ScZrCu (Fmmm, No. 69); r²SCAN; intensity reflection coefficient at 450 nm 54 %; intensity reflection coefficient at 550 nm 60 %; intensity reflection coefficient at 633 nm 71 %; intensity reflection coefficient at 650 nm 71 %
InAlS₃ (Cmc2₁, No. 36), positive charge carriers (holes); r²SCAN+SOC; thermoelectric power at 600 K and a carrier density of 1e+18 cm⁻³ 703 uV/K; thermoelectric power at 600 K and a carrier density of 1e+19 cm⁻³ 505 uV/K; thermoelectric power at 600 K and a carrier density of 1e+20 cm⁻³ 311 uV/K; thermoelectric power at 600 K and a carrier density of 1e+21 cm⁻³ 136 uV/K
gamma-nickel orthosilicate; r²SCAN+U; valence-band separation Ev1 − Ev2 within the VBM spin channel 0.20 eV
Nb₄RhIr₃ (Pmmm, No. 47); r²SCAN; Nb–Ir nearest-neighbor distance 2.79 Å; Nb–Rh nearest-neighbor distance 2.80 Å
Heusler Pd₂HfAl; r²SCAN; average volume per atom 16.2 Å3/atom
V₂FePt (P4/mmm, No. 123); r²SCAN (remark: metallic, and in good metals electrons carry most of the heat); B/G ratio 2.29; longitudinal sound velocity 5.51 km s⁻¹; transverse acoustic velocity 2.90 km s⁻¹; mean sound velocity vm 3.24 km s⁻¹; ΘD 410 K; amorphous limit of the lattice thermal conductivity 1.1 W/mK
Ba2MgAu3Zn4 (P-4m2); r²SCAN; elastic constant C11 73.2 GPa; elastic constant C12 42.0 GPa; elastic constant C13 49.6 GPa; elastic constant C33 74.6 GPa; elastic constant C44 23.4 GPa; elastic constant C66 11.5 GPa
AlInP₂ (112) [zincblende (110)]/silicon (110) stack, coincidence cell 2; HSE06 (remark: not checked against measurements); Ev(AlInP₂) - Ev(Si) -0.47 eV; Ec(AlInP₂) - Ec(Si) 0.58 eV
ScTaO₄ (scandium tantalate) (C2/c, No. 15); r²SCAN; number of 3d electrons per scandium atom in filled states 1.1; occupied Sc 3d band center relative to the valence band maximum -2.77 eV; number of 5d electrons per tantalum atom in filled states 2.3; occupied Ta 5d band center relative to the valence band maximum -3.66 eV; number of 2p electrons per oxygen atom in filled states 4.9; occupied O 2p band center relative to the valence band maximum -2.33 eV
ReGaSi (P4/nmm, No. 129), for T = 300 K; r²SCAN; single-grain lattice thermal conductivity κl (a axis, 100 nm grain) 12 W/mK; b-axis lattice thermal conductivity of a single 100 nm grain 12 W/mK; c-axis lattice thermal conductivity of a single 100 nm grain 6.6 W/mK
SrCo2AsP (I4mm); r²SCAN; free-carrier plasma energy without interband screening 4.08 eV; minimum Drude plasma frequency over polarization directions 2.47 eV; lowest plasmon excitation energy 16.00 eV; fraction of incident sunlight absorbed by an opaque specimen 50 %; T_vis of a 10 nm film 39 %; hyperbolic spectral bandwidth Δ(ħω) 0.00 eV
Sn₃Bi₂As₆ (R3m, No. 160); HSE06; theoretical energy gap including spin-orbit interaction 0.00 eV
FeC₆H₂O₄N₂·2H₂O (P1̄, No. 2); r²SCAN+rVV10; shear modulus 16.4 GPa; modulus of elasticity 42.4 GPa; transverse contraction ratio 0.29; ρ 2.24 g/cm³; B 19.1 GPa; Ranganathan–Ostoja-Starzewski anisotropy index 8.7
C₁₀H₈N₁₂O₂Zn₂ (C2/c, No. 15); r²SCAN+rVV10; Zn–N nearest-neighbor distance 1.94 Å
SrAg₂SnF₈ (P2/m, No. 10); r²SCAN shifted to the HSE06 gap; real part of the refractive index at 589 nm with the electric field 38° off the a axis 1.56; index of refraction along b at a wavelength of 589 nm 1.57; n(589 nm) at 44° from c 1.58
ZrCoC (P6̄2m, No. 189); r²SCAN; zirconium 4d density of states at the Fermi energy per eV per zirconium atom 0.26; cobalt 3d density of states at the Fermi energy per eV per cobalt atom 0.33; carbon 2p density of states at the Fermi energy per eV per carbon atom 0.10